According to PBE+D3, SnCO4 [I-4] (remark: doubtful: it includes the strain energy of another functional's geometry) has a formation energy of -1.10 eV/atom. According to DFT (r2SCAN), Pt4B [R3c] has a formation energy of -0.12 eV/atom.